Computed values

Within GGA-PBEsol, tetragonal MoRh2Cu (I4/mmm, no. 139) is found to have a mean density of states in a window of roughly ±0.2 eV centred on EF of 0.571 states/eV per atom, an average band velocity magnitude at EF of 4.836 10⁵ m/s, a shear modulus (VRH average) of 110.7 GPa, an aggregate Young's modulus Y (VRH) of 292.3 GPa, a C11 of 353.5 GPa and a C12 of 225.4 GPa.
rhombohedral Mg4Rh3Ir (R-3m, no. 166) was studied in DFT-LDA, where its mean density of states in a window of roughly ±0.2 eV centred on EF equals 0.760 states/eV per atom.
Within DFT-LDA, rhombohedral Sc6MnZnN2 (R32, no. 155) is found to have a mean density of states in a window of roughly ±0.2 eV centred on EF of 1.107 states/eV per atom, a degree of spin polarisation around EF of -12.94 % and a maximum spin magnetic moment on a single atom of 3.272 μ_B.
Within AM05, Cs2KVI6 (Fm-3m) (remark: doubtful: the average over energy may be far from the value at the Fermi level itself, and can even change the other way) is found to have a mean density of states in a window of roughly ±0.2 eV centred on EF of 0.770 states/eV per atom.
Within DFT-LDA, a film with its surfaces parallel to the (100) planes of CrCo5 (approximately 7 Å thick, {110} in cubic notation, with iron replacing the outermost cobalt) (remark: doubtful) is found to have a mean density of states in a window of roughly ±0.2 eV centred on EF of 1.422 states/eV per atom, a degree of spin polarisation around EF of -40.52 % and a maximum spin magnetic moment on a single atom of 2.498 μ_B.
Within GGA-PBEsol, tetragonal Co2Mo2Si3Ge (P4mm, no. 99) is found to have a mean density of states in a window of roughly ±0.2 eV centred on EF of 0.793 states/eV per atom.
Within GGA-PBEsol, hexagonal Au5Cd (P-62m, no. 189) is found to have a mean density of states in a window of roughly ±0.2 eV centred on EF of 0.278 states/eV per atom, a shear modulus (VRH average) of 30.50 GPa, an aggregate Young's modulus Y (VRH) of 85.91 GPa, a C11 of 201.4 GPa, a C12 of 142.4 GPa and a C13 of 125.2 GPa.
Within HSE, rhombohedral Cd2HgCu2S5 (R3m, no. 160) is found to have a mean density of states in a window of roughly ±0.2 eV centred on EF of 0.409 states/eV per atom.